orthorhombic YIr (space group Cmcm, No. 63) was studied in r2SCAN, from the Fermi surface, where its mean plasma frequency equals 2.04 eV.
tetragonal CaHfPd₂ (space group P4/mmm, No. 123) was studied in DFT-r2SCAN, where its bulk modulus equals 88 GPa.
β-Er(BH₄)₃ was studied in DFT-r2SCAN (remark: 4f levels left out), where its energy above hull equals 0.0 meV/atom and its density equals 2.19 g/cm³.
Sr2AlSbTe5 (space group Cmc21) was studied in r2SCAN+rVV10, where its nearest neighbours (Al–Te) equals 2.57 Å, its nearest neighbours (Sb–Te) equals 2.89 Å and its nearest neighbours (Sr–Te) equals 3.33 Å.
Within DFT-r2SCAN, Al2TiO5 (space group Cmc21) is found to have a mean on site force constant (Al) of 306 N/m, a mean on site force constant (Ti) of 446 N/m and a mean on site force constant (O) of 272 N/m.
Within r2SCAN+rVV10, LaSn₃(100) on an Y₂MoO₆(100) substrate is found to have a shortest distance across of 2.30 Å and an interface dipole of -0.70 eV.
Conduction electrons in tetragonal Cd₃BeTe₄ (space group I4̄2m, No. 121) was studied in HSE06 + spin-orbit coupling, where its highest power factor over relaxation time (with a coefficient of at least 100 microvolt per K, 600 K) equals 3.8 ×10¹⁰ W/(m K² s) and its highest power factor over relaxation time (with a coefficient of at least 100 microvolt per K, 900 K) equals 8.9 ×10¹⁰ W/(m K² s).
Within DFT-r2SCAN, orthorhombic Hf₃O₄ (space group Imm2, No. 44) is found to have a formation energy of -3.15 eV/atom.